First-principles data

Within DFT-r2SCAN, potassium copper phosphate (Cmce) (evaluated at temperature T = 300 K) is found to have a lattice thermal conductivity (kL) of 2.2 W/(m K), a phonon thermal conductivity of the isotopically pure crystal of 2.2 W/(m K), a lattice thermal conductivity including grain-boundary scattering (100 nm grains) of 1.7 W/(m K), a phonon thermal diffusivity Dph of 1.1 mm²/s, an isochoric heat capacity Cv of 2.02 MJ/(m³ K) and a heat-capacity-weighted anharmonic phonon linewidth as a percentage of frequency of 3.4. Within DFT-r2SCAN, MnFe4N5 (Imm2) is found to have a bulk modulus of 161 GPa. AuGaSe2 (P4_2/m) was studied in DFT (LDA) (remark: doubtful: it relaxed to a cell whose proportions differ from the given one's by over 8%), where its median photon energy of the optical transitions equals 4.668 eV. N-type carriers in zinc metatitanate (R-3c) was studied in HSE06 with spin–orbit coupling, where its S (300 K, doping 1e+18 cm⁻³) equals -711 uV/K, its S (300 K, doping 1e+19 cm⁻³) equals -513 uV/K, its S (300 K, doping 1e+20 cm⁻³) equals -317 uV/K and its S (300 K, doping 1e+21 cm⁻³) equals -135 uV/K. Hf2Rh2Sn (P4/mbm) was studied in DFT-r2SCAN, where its nearest-neighbour Hf–Rh distance equals 2.72 Å and its nearest-neighbour Rh–Sn distance equals 2.96 Å. PdSi4P4 (P1) was studied in DFT-r2SCAN (remark: may be too low, without LO-TO splitting), where its phonon cutoff frequency equals 507 cm-1. Within r²SCAN+rVV10, AgIBr (P-1) is found to have an elastic stiffness constant C45 of 2.5 GPa, an elastic stiffness constant C46 of -1.6 GPa and an elastic stiffness constant C56 of -2.5 GPa. Within r²SCAN with HSE06 band edges, a missing F atom in Na2UF8 (I4/mmm) is found to have a zero-phonon line energy E_ZPL for capture of a hole by the defect with charge 0 of 3.20 eV, a reorganization energy for hole capture by the q = 0 defect of 1.13 eV, a ⟨ħω⟩ (h⁺ capture, initial q = 0) of 60 meV, a lower bound to the Huang-Rhys S factor for hole capture at a centre in charge state 0 of 18.9, a classical activation energy for non-radiative capture of a hole by the defect with charge 0 of 0.94 eV and a free-to-bound emission peak (radiative hole capture, initial q = 0) of 2.06 eV. Within r²SCAN+rVV10, RbAmGeS4 (P2_1) is found to have an average Bader charge of Rb of 0.84 e, an average Bader charge of Am of 1.82 e, an average Bader charge of Ge of 1.40 e and an average Bader charge of S of -1.01 e. amorphous Al55Si30La15 oxynitride with 26% N was studied in r²SCAN+rVV10 (remark: a learned potential made the glass), where its mass density (ρ) equals 3.65 g/cc. Within DFT-r2SCAN, Sc2Pd5In (Pbam) is found to have a L* (CIELAB colour) of 80, an a* (CIELAB colour) of 1, a CIELAB b* (+ yellow, − blue) of -1 and a CIELAB chroma C* of 1. sellaite (magnesium fluoride) was studied in DFT-r2SCAN, where its constant-volume temperature coefficient of the bandgap at 300 K equals -1.03 meV/K, its zero-point vibrational correction to the bandgap without lattice expansion equals -810 meV and its vibrational correction to the static bandgap at 300 K without lattice expansion equals -954 meV. Sr3Be4Si4B4O21 (P2_1) was studied in DFT-HSE06, where its theoretical minimum direct band gap equals 7.91 eV. HfTi8 (I4/mmm) was studied in DFT-r2SCAN, where its avg. Im ε_inter for λ from 800 to 2500 nm equals 31. S on Zn's site in 15R-ZnS (R3m) (site 3a at 0 0 0) was studied in r²SCAN with HSE06 band edges, where its (2-/-) thermodynamic transition level above the valence band edge equals 2.05 eV and its (2-/-) thermodynamic transition level below the conduction band edge equals 1.37 eV. Within r²SCAN+rVV10, C17H14O8 (P-1) is found to have an average Bader charge of C of 0.46 e, an average Bader charge of H of 0.12 e and an average Bader charge of O of -1.17 e.